r²SCAN gives Mg14MnAl in Amm2 an orbital-resolved DOS at E_F for Mn 3d (eV⁻¹ per Mn atom) of 0.67 and an orbital-resolved DOS at E_F for Al 3p (eV⁻¹ per Al atom) of 0.42.
r²SCAN gives PdNiZr4 in Cmmm an orbital-resolved DOS at E_F for Zr 4d (eV⁻¹ per Zr atom) of 0.68, an orbital-resolved DOS at E_F for Ni 3d (eV⁻¹ per Ni atom) of 0.56 and an orbital-resolved DOS at E_F for Pd 4d (eV⁻¹ per Pd atom) of 0.24.
r²SCAN gives Rh2HfP2 in P-3m1 an orbital-resolved DOS at E_F for Hf 5d (eV⁻¹ per Hf atom) of 0.43, an orbital-resolved DOS at E_F for Rh 4d (eV⁻¹ per Rh atom) of 0.46 and an orbital-resolved DOS at E_F for P 3p (eV⁻¹ per P atom) of 0.22.
r²SCAN predicts that Pt4Si in I4/m has an orbital-resolved DOS at E_F for Pt 5d (eV⁻¹ per Pt atom) of 0.44 and an orbital-resolved DOS at E_F for Si 3p (eV⁻¹ per Si atom) of 0.20.
r²SCAN gives Ga2Zn3La3 in Cmcm an orbital-resolved DOS at E_F for La 5d (eV⁻¹ per La atom) of 0.92, an orbital-resolved DOS at E_F for La 4f (eV⁻¹ per La atom) of 0.10, an orbital-resolved DOS at E_F for Zn 3d (eV⁻¹ per Zn atom) of 0.012, an orbital-resolved DOS at E_F for Ga 4s (eV⁻¹ per Ga atom) of 0.014 and an orbital-resolved DOS at E_F for Ga 4p (eV⁻¹ per Ga atom) of 0.40.
r²SCAN gives RhTiZr in P4/nmm an orbital-resolved DOS at E_F for Zr 4d (eV⁻¹ per Zr atom) of 0.49, an orbital-resolved DOS at E_F for Ti 3d (eV⁻¹ per Ti atom) of 0.60 and an orbital-resolved DOS at E_F for Rh 4d (eV⁻¹ per Rh atom) of 0.42.
r²SCAN gives In4Sr4Ba3 in Immm an orbital-resolved DOS at E_F for Ba 5d (eV⁻¹ per Ba atom) of 0.54, an orbital-resolved DOS at E_F for Sr 4d (eV⁻¹ per Sr atom) of 0.47, an orbital-resolved DOS at E_F for In 5s (eV⁻¹ per In atom) of 0.014 and an orbital-resolved DOS at E_F for In 5p (eV⁻¹ per In atom) of 1.18.
r²SCAN gives In2AuLi8 in R-3m an orbital-resolved DOS at E_F for Au 5d (eV⁻¹ per Au atom) of 0.030, an orbital-resolved DOS at E_F for In 5s (eV⁻¹ per In atom) of 0.068 and an orbital-resolved DOS at E_F for In 5p (eV⁻¹ per In atom) of 0.79.